Calculated properties

| Formula | Symmetry | Method | Unit cell volume (Z = 3) [Å³] | Volume per atom [Å³] |
|---|---|---|---|---|
| BaMgO2 | No. 152 | r2SCAN | 203.6 | 16.97 |